Simulation summary

According to r2SCAN meta-GGA, Sc2PdPt3Si4 (space group P-4m2) has a permittivity at 633 nm (ε1) of 1.8 and a permittivity at 633 nm (ε2) of 13.

At the r²SCAN+rVV10 level, Y6Si2TeSe3 (space group #12) shows a permittivity at 633 nm (ε1) of 4.0 and a permittivity at 633 nm (ε2) of 8.6.

At the r2SCAN meta-GGA level, GdFeCoSi2 (space group I-4m2) shows a permittivity at 633 nm (ε1) of 0.61 and a permittivity at 633 nm (ε2) of 15.

At the r²SCAN+rVV10 level, La4Bi4O3S8F (space group #121) shows a permittivity at 633 nm (ε1) of 9.8 and a permittivity at 633 nm (ε2) of 8.5.

According to r2SCAN meta-GGA, Sr2Pd2Pt (space group #71) has a permittivity at 633 nm (ε1) of 1.5 and a permittivity at 633 nm (ε2) of 11.

According to r²SCAN+rVV10, Sb3O2S3 (space group #139) has a permittivity at 633 nm (ε1) of 2.5 and a permittivity at 633 nm (ε2) of 13.

At the r2SCAN meta-GGA level, MgPtGe2 (space group #63) shows a permittivity at 633 nm (ε1) of -0.32 and a permittivity at 633 nm (ε2) of 22.

At the r2SCAN meta-GGA level, HfCuAl (space group #44) shows a permittivity at 633 nm (ε1) of -0.21 and a permittivity at 633 nm (ε2) of 15.

According to r2SCAN meta-GGA, NbW2Mo (space group #216) has a permittivity at 633 nm (ε1) of -3.8 and a permittivity at 633 nm (ε2) of 22.

At the r2SCAN meta-GGA level, LaNiAl3 (space group #107) shows a permittivity at 633 nm (ε1) of -1.8 and a permittivity at 633 nm (ε2) of 20.

According to r2SCAN meta-GGA, Ca4PdPt2Ag (space group #166) has a permittivity at 633 nm (ε1) of -12 and a permittivity at 633 nm (ε2) of 11.

According to r2SCAN meta-GGA, Ti6IrC4 (space group Cmcm) has a permittivity at 633 nm (ε1) of 5.0 and a permittivity at 633 nm (ε2) of 18.

According to r2SCAN meta-GGA, SrMg3In (space group #11) has a permittivity at 633 nm (ε1) of -8.1 and a permittivity at 633 nm (ε2) of 26.

At the r2SCAN meta-GGA level, PdIn8Sn2 (space group #12) shows a permittivity at 633 nm (ε1) of -30 and a permittivity at 633 nm (ε2) of 28.

According to r2SCAN meta-GGA, Sr3Ir4Si4 (space group #217) has a permittivity at 633 nm (ε1) of 2.2 and a permittivity at 633 nm (ε2) of 10.

At the r2SCAN meta-GGA level, Ba3Cu2Sn7 (space group #65) shows a permittivity at 633 nm (ε1) of -6.3 and a permittivity at 633 nm (ε2) of 17.

According to r2SCAN meta-GGA, Pd2Au5Zn5 (space group #12) has a permittivity at 633 nm (ε1) of -17 and a permittivity at 633 nm (ε2) of 7.3.

At the r2SCAN meta-GGA level, Hf3Zr3CuSb2 (space group #189) shows a permittivity at 633 nm (ε1) of 4.6 and a permittivity at 633 nm (ε2) of 19.

At the r2SCAN meta-GGA level, LiCa2Ge3 (space group Pnnm) shows a permittivity at 633 nm (ε1) of 13 and a permittivity at 633 nm (ε2) of 14.

At the r²SCAN+rVV10 level, PdSnBi (space group #216) shows a permittivity at 633 nm (ε1) of -8.6 and a permittivity at 633 nm (ε2) of 17.

According to r2SCAN meta-GGA, Pd12Sn3Si (space group #123) has a permittivity at 633 nm (ε1) of -9.9 and a permittivity at 633 nm (ε2) of 37.

At the r2SCAN meta-GGA level, Sr2Cu4GeAs3 (space group #115) shows a permittivity at 633 nm (ε1) of 1.9 and a permittivity at 633 nm (ε2) of 5.1.

At the r2SCAN meta-GGA level, Pd7Ga2Sn (space group #139) shows a permittivity at 633 nm (ε1) of -5.5 and a permittivity at 633 nm (ε2) of 18.

According to r2SCAN meta-GGA, Sc5SiS5 (space group #12) has a permittivity at 633 nm (ε1) of 5.8 and a permittivity at 633 nm (ε2) of 6.9.

According to r2SCAN meta-GGA, SrY4Ag5 (space group P4/mmm) has a permittivity at 633 nm (ε1) of -3.7 and a permittivity at 633 nm (ε2) of 5.6.

According to r2SCAN meta-GGA, PrRh2Ge2 (space group #139) has a permittivity at 633 nm (ε1) of -0.20 and a permittivity at 633 nm (ε2) of 15.

According to r2SCAN meta-GGA, CoNi6Pd (space group P4/mmm) has a permittivity at 633 nm (ε1) of -17 and a permittivity at 633 nm (ε2) of 22.

According to r2SCAN meta-GGA, La2Pd3Zn4Ga (space group #115) has a permittivity at 633 nm (ε1) of -9.2 and a permittivity at 633 nm (ε2) of 15.

At the r2SCAN meta-GGA level, YPt2Ge (space group Pnma) shows a permittivity at 633 nm (ε1) of 6.0 and a permittivity at 633 nm (ε2) of 23.

According to r2SCAN meta-GGA, Sc2Ir12Si7 (space group #174) has a permittivity at 633 nm (ε1) of 6.6 and a permittivity at 633 nm (ε2) of 25.

At the r2SCAN meta-GGA level, TbPdZn (space group #189) shows a permittivity at 633 nm (ε1) of -6.6 and a permittivity at 633 nm (ε2) of 13.

According to r2SCAN meta-GGA, Y2NiPtGa4 (space group #38) has a permittivity at 633 nm (ε1) of -0.98 and a permittivity at 633 nm (ε2) of 23.